Simulation summary

Formula	Symmetry	System	Method	Result
antimony(V) oxide	C2/c, No. 15	gap: G0W0, wavelength: 589, thickness: 500	r²SCAN with independent particles and G0W0's gap	polarization anisotropy of the absorption onset 0.17 eV; absorption coefficient at 589 nm 0.00 per μm; photovoltaic efficiency limit for an absorber thickness of 500 nm 3.1 %; high-frequency dielectric constant ε<sub>∞</sub> in the independent-particle approximation 3.95; Abbe number (ν<sub>d</sub>) 22.1
Cu2BeGeSe4	I-42m	-	r²SCAN with independent particles and HSE06's gap	polarization anisotropy of the absorption onset 0.30 eV; high-frequency dielectric constant ε<sub>∞</sub> in the independent-particle approximation 9.14